First-principles data

| compound | symmetry | theory | result |
|---|---|---|---|
| Cd3 Se4 Sn3 Te2 | C2/m | r2SCAN meta-GGA | cell volume 642.9 Å³; number of formula units Z 2 |
| Mg1 Ni9 Y2 | R3m | HSE06 hybrid DFT | volume of the unit cell (hexagonal axes, Z = 3) 508.2 Å³; volume per atom 14.12 Å³ |
| Ca2GaGe2 | P4/mbm | r2SCAN meta-GGA | unit-cell volume (Z = 2) 224.9 Å³; volume per atom 22.49 Å³ |
| hexagonal Ta2N | P-31m | r2SCAN meta-GGA | cell volume V (9 atoms) 119.4 Å³ |